| Formula | Symmetry | System | Functional | Remark | Result |
|---|---|---|---|---|---|
| Sr₃PtZn | P2₁/m | - | r2SCAN | metallic, and in good metals electrons carry most of the heat | ratio of bulk to shear moduli (K/G) 2.16; longitudinal sound velocity 2.76 km/s; shear wave velocity 1.48 km/s; mean sound velocity v_m 1.65 km/s; θ_D 151 K; minimal lattice thermal conductivity (k_min) 0.30 W/m·K |
| RbHgF | P4/nmm | - | r2SCAN | - | minimum optical phonon frequency ω_min at the Γ point (imaginary modes negative) 20.05 1/cm |
| DySbI₆ | C2 | - | r²SCAN+rVV10 | - | m_dh* 3.1 m_0; valence band effective density of states N_v at 300 K 1.4e+20 per cm³; splitting of the top two valence bands 0.32 eV |
| Pt₂Ag | P2₁/m | - | HSE06 | - | calculated band gap 0.00 eV |
| Sn₆As₂TeS₃ | C2/m | - | r²SCAN+rVV10 | - | ⟨q_Bader⟩(Sn) 0.87 e; ⟨q_Bader⟩(As) -0.80 e; ⟨q_Bader⟩(Te) -0.65 e; ⟨q_Bader⟩(S) -0.99 e |
| corundum (aluminum(III) oxide) | - | Ru interstitial (Ruᵢ) | DD-RSH-CAM | further charges may be stable | (3+/2+) defect level above the top of the valence band 2.94 eV; (3+/2+) defect level below the bottom of the conduction band 7.12 eV; (2+/1+) defect level above the top of the valence band 6.78 eV; (2+/1+) defect level below the bottom of the conduction band 3.28 eV |
| Hf2Os3Al | R-3m | - | r2SCAN | - | maximum on-site magnetic moment 0.46 μ_B; magnetization 0.17 T; absolute DOS spin polarization at E_F 15 %; lowest energy among non-FM spin configurations, referenced to FM 4 meV per magnetic atom |
| K₄Ti₃S₁₄(201̄) | C2/c | outermost layer a half layer of K₂S₄, subsurface S, Ti, S, S, S, K, S, Ti, S, K, S, S, S, Ti, S, K₂S₄ and S, from the bulk band edges | r2SCAN | - | VBM depth below vacuum 4.97 eV |
| NaSrHgBi | P4₂/mmc | - | strained cells' stresses (r²SCAN+rVV10) | - | longitudinal modulus M passed to AMSET 60 GPa |
| Li₂Sr₄Cd₃P₆ | Cmcm | - | r²SCAN shifted to the HSE06 gap | - | calculated absorption onset relative to the band gap 0.37 eV; direct optical absorption onset E_onset at 10 μm⁻¹ 2.39 eV; direct-transition absorption coefficient α(589 nm) 6.1 per μm; ideal solar cell efficiency η (thickness L = 0.5 μm, direct absorption) 22.0 % |
| defect chalcopyrite cadmium aluminum sulfide | - | at 300 K | r2SCAN | - | 50% thermal conductivity accumulation frequency at 100 nm grain size 54 1/cm; 90% thermal conductivity accumulation frequency at 100 nm grain size 155 1/cm |
| Ga₃O₃N | P1 | - | r2SCAN | - | n(N 2p) per atom summed over filled states 4.4; occupied N 2p band center relative to the valence band maximum -1.96 eV |
| MgCdS₂ | I4̄2d | at 300 K | r2SCAN | - | κ_ph 8.4 W/m·K; isotopically pure κ_ph 8.6 W/m·K; κ_L at 100 nm grain size 3.3 W/m·K; phonon thermal diffusivity D_ph 5.4 mm²/s; constant-volume heat capacity 1.56 MJ/(m³ K); heat-capacity-weighted mean anharmonic linewidth relative to frequency (%) 1.4 |
| orthorhombic ScGe₂(010) deposited on tetragonal MnIr(110) | - | - | r²SCAN+rVV10 | - | work of separation per unit area 4.70 J m⁻²; minimum distance across the interface d_min 2.58 Å; ΔΦ (film relative to the substrate) 0.359 eV |
| Tl₂LiAlH₆ | Fm3̄m | - | LAK | - | calculated band gap 2.26 eV |
| SrCaPd₅Ge₂ | P4/mmm | - | r2SCAN | - | intraband plasma frequency 4.30 eV; RMS Fermi velocity 5.36 ×10⁵ m/s; ρ_0 × λ 15.7 ×10⁻¹⁶ Ω m²; smallest principal plasma frequency 4.29 eV; ω_p,max 4.32 eV; product of resistivity and electron mean free path along the most favourable axis 15.1 ×10⁻¹⁶ Ω m² |